| Formula | Space group | Functional | Result |
|---|---|---|---|
| monoclinic In3Pt4MnPr2 | P2_1/m, monoclinic | GGA-PBE | unit-cell volume 421.4 Å³; number of atoms in the cell 20; volume per atom 21.07 Å³ |
| CuS | Fm-3m | GGA-PBEsol | unit-cell volume 111.1 Å³; number of formula units Z 4 |